DFT results

Calculations on antifluorite Mg2Ge (#225) (4.5 GPa) with HSE06 (remark: doubtful: the step to a band edge, which was taken from another method's bands, may not hold here) yield a calculated smallest direct gap of 2.247 eV. Experimentally, Mg2Ge (Fm-3m) at ambient pressure has a smallest direct gap of 1.64 eV.
With PET-OMAD-S (machine-learned potential), we obtain for AgCu3Br4 (#221) an elastic Debye temperature of 150.2 K.
Calculations on Cu2CaLi3 (#191) with PBEsol yield a net moment of 0.00 μB/atom.
Calculations on V6BeAl (Pm-3) with PBE yield a calculated band gap of 0.00 eV.
Calculations on Cr2Li3O5 (#1) with r2SCAN+U yield a density of 4.01 g/cm³ and an energy above competing phases of 22 meV/atom.
Calculations on Li4NH (#88) with PBEsol yield a static permittivity of 11.8.
With r2SCAN, we obtain for Ta2CAs (#194) a shear modulus of 137 GPa and a Young's modulus of 343 GPa.
Calculations on CrLuSe3 (#63) with r2SCAN yield a largest atomic moment of 2.90 μB, a magnetisation of 0.33 T and a lead of parallel spins over the best other order of 7 meV per magnetic atom.